First-principles data

tantalum tungsten gallium telluride (Ta5W17GaTe) in I4mm / DFT (r2SCAN) / mass density: 17.29 g cm⁻³ / E_hull (compound itself excluded from the hull): 83 meV atom⁻¹ / E_coh: 7.56 eV per atom / DOS at E_F: 0.41 per eV per atom
amorphous Te33.33O66.67, antimony incorporated on the tellurium site, averaged over sites / DFT (r2SCAN) (remark: the same calculation in HSE06 failed its lab check; a learned potential made the glass) / (1+/0) defect level above the top of the valence band: 1.69 eV / (0/1−) defect level above the top of the valence band: 0.54 eV / (1+/1−) defect level above the top of the valence band: 1.11 eV